Calculated properties

Ni4SiGe (Pmn21) was studied in r2SCAN meta-GGA, where its formation energy equals -0.39 eV/atom.
B4P2Br4 (P21/c) was studied in r2SCAN+rVV10, where its formation energy equals -0.26 eV/atom.
Within r2SCAN meta-GGA, Cs2AuI (Cmcm) is found to have a formation energy of -1.10 eV/atom.
Within r2SCAN meta-GGA, Sc2MgAu6 (C2/m) is found to have a formation energy of -0.69 eV/atom.
intermetallic HfAu (P4/nmm) was studied in r2SCAN meta-GGA, where its formation energy equals -0.58 eV/atom.
Within r2SCAN meta-GGA, scandium gold germanide (ScAuGe) (F-43m) is found to have a formation energy of -0.78 eV/atom.
intermetallic TiNi7 (P-6m2) was studied in r2SCAN meta-GGA, where its formation energy equals -0.15 eV/atom.
indium gallium aluminum arsenide (In2GaAlAs4) (Cm) was studied in GGA-PBEsol, where its formation energy equals -0.26 eV/atom.
C14H20O2 (P-1) was studied in r2SCAN+rVV10, where its formation energy equals -0.23 eV/atom.
K2TaBr2Cl4 (C2/m) was studied in r2SCAN+rVV10, where its formation energy equals -1.79 eV/atom.
Within GGA-PBEsol, VFeAu (P4/nmm) is found to have a formation energy of -0.02 eV/atom.
Within PBE+U, K2CrO4 (Pnma) is found to have a formation energy of -2.10 eV/atom. In the lab, it shows a formation enthalpy of -333.4 kcal/mol (291 K).
Within r2SCAN+rVV10, SrHfSb2 (R3m) is found to have a formation energy of -0.88 eV/atom.
Within r2SCAN+SOC, tin lead silicide (Sn3PbSi) (R3m) (remark: doubtful: it includes the strain energy of another functional's geometry) is found to have a formation energy of 0.18 eV/atom.
intermetallic TaNbWMo (P-43m) was studied in rev-vdW-DF2 (remark: doubtful: it includes the strain energy of another functional's geometry), where its formation energy equals -0.11 eV/atom.
full-Heusler MnFe2Si was studied in DFT-LDA, where its formation energy equals -0.41 eV/atom.
intermetallic Sc4Rh2CuIn (R-3m) was studied in r2SCAN meta-GGA, where its formation energy equals -0.67 eV/atom.
Within DFT-LDA, Ni4GeSi3 (Pmn21) (remark: doubtful: it includes the strain energy of another functional's geometry) is found to have a formation energy of -0.47 eV/atom.
indium aluminum antimonide (InAl6Sb7) (R3m) was studied in optB88-vdW (remark: doubtful: it includes the strain energy of another functional's geometry), where its formation energy equals -0.21 eV/atom.
AgCu2I2Br2 (P-42m) (2 + 2 superlattice) was studied in WC (remark: doubtful: it includes the strain energy of another functional's geometry), where its formation energy equals -0.35 eV/atom.
Within r2SCAN+rVV10, cadmium zinc selenide (Cd2ZnSe3) (Imm2) is found to have a formation energy of -0.75 eV/atom.
Ba2CuO2Br (R-3m) was studied in r2SCAN+rVV10, where its formation energy equals -2.28 eV/atom.
rubidium thorium tin telluride (Rb2ThSnTe4) (P2/m) was studied in r2SCAN+rVV10, where its formation energy equals -1.16 eV/atom.
Within r2SCAN+D3(BJ)-ATM, intermetallic YZrLi2 (Fm-3m) is found to have a formation energy of 0.34 eV/atom.